{"compound": "Ag3Ba2NaS4", "space_group": "No. 115", "method": "r2SCAN", "magnetic moment per formula unit [μB]": 0.00}
{"compound": "ZrMnGe2", "space_group": "P4/nmm", "method": "r2SCAN", "total magnetic moment per formula unit [μB]": 0.00}
{"compound": "Mg2Ni9Th", "space_group": "No. 166", "method": "r2SCAN", "net magnetic moment [μB per formula unit]": 2.56}
{"compound": "aluminum sulfide (Al2S3)", "space_group": "No. 160", "method": "vdW-DF3-opt2", "total magnetic moment [μB per formula unit]": 0.00}
{"compound": "B2FLi2NaO4", "space_group": "No. 15", "method": "r2SCAN", "magnetic moment [μB per formula unit]": 0.00}
{"compound": "Hf2TiVO8", "space_group": "C2/m", "method": "PBE", "remark": "another spin order may be lower", "net moment per formula unit [μB]": 1.00}
{"compound": "CoGa3Ti2V4", "space_group": "No. 160", "method": "r2SCAN", "net magnetic moment [μB per formula unit]": 3.49}
{"compound": "Mg3AlTe3Br3", "space_group": "R3", "method": "r²SCAN+rVV10", "total spin moment per formula unit [μB]": 0.00}